{"formula": "SrZn2Sb2", "sg": "P-3m1, #164", "case": "strontium vacancy", "xc": "hybrid DFT (HSE06)", "acceptor level (0/1-) above Ev [eV]": 0.01, "acceptor level (0/1-) below Ec [eV]": 0.36, "double acceptor level (1-/2-) above Ev [eV]": 0.05, "double acceptor level (1-/2-) below Ec [eV]": 0.33}
{"formula": "valentinite (antimony trioxide)", "case": "hydrogen interstitial", "xc": "hybrid DFT (HSE06)", "transition level (1+/1-) above Ev [eV]": 2.35, "transition level (1+/1-) below Ec [eV]": 0.85}
{"formula": "Mg8B5N10I", "sg": "Imma, #74", "case": "antisite iodine on the nitrogen sublattice, Wyckoff position 16j (0.14, 0.12, 0.1)", "xc": "DD-RSH-CAM", "remark": "further charges may be stable", "transition level (2+/0) above Ev [eV]": 2.15, "transition level (2+/0) below Ec [eV]": 3.22}
{"formula": "La2Ti2O7", "sg": "P21", "case": "F on O's site, site 2a at 0.4 0.76 0.06", "xc": "r2SCAN with HSE06 band edges", "remark": "further charges may be stable", "donor level (1+/0) above Ev [eV]": 3.99, "donor level (1+/0) below Ec [eV]": 0.49}
{"formula": "Al2SbAs", "sg": "P-4m2, #115", "case": "hydrogen interstitial", "xc": "hybrid DFT (HSE06)", "transition level (1+/1-) above Ev [eV]": 0.71, "transition level (1+/1-) below Ec [eV]": 0.67}
{"formula": "Si2SeS3", "sg": "Cm, #8", "case": "aluminum dopant on a silicon site", "xc": "DD-RSH-CAM", "remark": "further charges may be stable", "acceptor level (0/1-) above Ev [eV]": 1.23, "acceptor level (0/1-) below Ec [eV]": 3.23}
{"formula": "Ba3HfF10", "sg": "Cmcm, #63", "case": "antisite hafnium on the barium sublattice, direct coordinates 0 0.11 0.25, Wyckoff symbol 4c", "xc": "hybrid DFT (HSE06)", "transition level (2+/0) above Ev [eV]": 7.38, "transition level (2+/0) below Ec [eV]": 1.58, "acceptor level (0/1-) above Ev [eV]": 8.25, "acceptor level (0/1-) below Ec [eV]": 0.71, "double acceptor level (1-/2-) above Ev [eV]": 8.73, "double acceptor level (1-/2-) below Ec [eV]": 0.22}
{"formula": "Cu3Ga3Te4Se2", "sg": "C2, #5", "case": "copper vacancy, direct coordinates 0.04 0 0.29, Wyckoff symbol 4c", "xc": "hybrid DFT (HSE06)", "acceptor level (0/1-) above Ev [eV]": 0.03, "acceptor level (0/1-) below Ec [eV]": 1.28}